C22H26Br2N2O2 [#2]
functional: r2SCAN+rVV10
gap slope with pressure: -87.8 meV/GPa
computed gap slope with log volume: 1.02 eV
computed least direct gap slope with log volume: 0.73 eV
hydrostatic bulk modulus: 11.6 GPa

Zr6Rb4CCl18 [#12]
functional: r2SCAN+rVV10
gap slope with pressure: -25.2 meV/GPa
computed gap slope with log volume: 0.39 eV
computed least direct gap slope with log volume: 0.30 eV
hydrostatic bulk modulus: 15.3 GPa

C10H14N3NaO5S [#2]
functional: r2SCAN+rVV10
gap slope with pressure: 13.2 meV/GPa
computed gap slope with log volume: -0.25 eV
computed least direct gap slope with log volume: 0.43 eV
hydrostatic bulk modulus: 18.8 GPa

C10H20Br2GeS4 [#13]
functional: r2SCAN+rVV10
gap slope with pressure: -146 meV/GPa
computed gap slope with log volume: 1.69 eV
computed least direct gap slope with log volume: 1.20 eV
hydrostatic bulk modulus: 11.5 GPa

Sr2AuRhO6 [C2/m]
functional: r2SCAN
gap slope with pressure: -18.3 meV/GPa
computed gap slope with log volume: 2.00 eV
computed least direct gap slope with log volume: 1.49 eV
log moment slope with log volume: 0.38
hydrostatic bulk modulus: 109 GPa

Mn4Co2MgO12 [#5]
functional: r2SCAN+U+rVV10
gap slope with pressure: -27.2 meV/GPa
computed gap slope with log volume: 1.83 eV
computed least direct gap slope with log volume: 1.55 eV
log moment slope with log volume: 0.47
hydrostatic bulk modulus: 67.3 GPa

FeSmGe2O7 [#14]
functional: r2SCAN+U
remark: 4f levels left out; 4f moments left out
gap slope with pressure: 0.6 meV/GPa
computed gap slope with log volume: -0.09 eV
computed least direct gap slope with log volume: -0.07 eV
log moment slope with log volume: 0.02
hydrostatic bulk modulus: 139 GPa

MoAg2O5 [#15]
functional: r2SCAN
gap slope with pressure: -11.8 meV/GPa
computed gap slope with log volume: 0.56 eV
computed least direct gap slope with log volume: 0.19 eV
log moment slope with log volume: -0.45
hydrostatic bulk modulus: 47.2 GPa

Y3La5O12 [#24]
functional: r2SCAN
gap slope with pressure: 0.2 meV/GPa
computed gap slope with log volume: -0.03 eV
computed least direct gap slope with log volume: -0.59 eV
hydrostatic bulk modulus: 126 GPa

Zn2Sr2P3 [#12]
functional: r2SCAN
gap slope with pressure: -10.8 meV/GPa
computed gap slope with log volume: 0.66 eV
computed least direct gap slope with log volume: 0.36 eV
hydrostatic bulk modulus: 61.5 GPa

FeSbSe [#14]
functional: r2SCAN
gap slope with pressure: 9.6 meV/GPa
computed gap slope with log volume: -1.12 eV
computed least direct gap slope with log volume: -1.33 eV
hydrostatic bulk modulus: 117 GPa

MgCr2O10P2 [#2]
functional: r2SCAN+U
gap slope with pressure: 8.5 meV/GPa
computed gap slope with log volume: -1.01 eV
computed least direct gap slope with log volume: -0.33 eV
log moment slope with log volume: 0.67
hydrostatic bulk modulus: 119 GPa